Computed values

Calculations on Co3HfSc2 (P4/mmm) with DFT (PBEsol) yield a conventional cell volume of 89.09 Å³ and a number of atoms in the cell of 6.